First-principles data

With Boltzmann equation in the hybrid HSE06, we obtain for wurtzite CdS [P6_3mc] (temperature: 300) an average lattice thermal conductivity at room temperature from the Boltzmann transport equation (HSE06) of 16.70 W/mK, a smallest principal value of the HSE06 BTE lattice thermal conductivity tensor at room temperature of 16.17 W/mK, a κ_L,max/κ_L,min at room temperature (HSE06, BTE) of 1.10, a mode-averaged relative phonon linewidth ⟨Γ/ω⟩ (HSE06 + BTE, 300 K) of 0.67 % and a ratio of coherences' conductivity κ_C to total lattice thermal conductivity at room temperature (Boltzmann equation, HSE06) of 0.22 %. As measured, it has a thermal conductivity of 0.16 W/(cm K), or 16 W/(m K) (wurtzite, 298 K).

With Boltzmann equation in the hybrid HSE06, we obtain for Lu2WO6 [P2/c] (temperature: 300) an average lattice thermal conductivity at room temperature from the Boltzmann transport equation (HSE06) of 4.51 W/mK, a smallest principal value of the HSE06 BTE lattice thermal conductivity tensor at room temperature of 3.74 W/mK, a κ_L,max/κ_L,min at room temperature (HSE06, BTE) of 1.35, a mode-averaged relative phonon linewidth ⟨Γ/ω⟩ (HSE06 + BTE, 300 K) of 2.11 % and a ratio of coherences' conductivity κ_C to total lattice thermal conductivity at room temperature (Boltzmann equation, HSE06) of 11.04 %.

Calculations on RuIr2Te6 [C2/m] (temperature: 300) with Boltzmann equation in the hybrid HSE06 (remark: without scattering by electrons; metallic, and in good metals electrons carry most of the heat; the lattice part leaves out scattering by electrons, so may be too high) yield an average lattice thermal conductivity at room temperature from the Boltzmann transport equation (HSE06) of 17.26 W/mK, a smallest principal value of the HSE06 BTE lattice thermal conductivity tensor at room temperature of 9.38 W/mK and a κ_L,max/κ_L,min at room temperature (HSE06, BTE) of 3.20.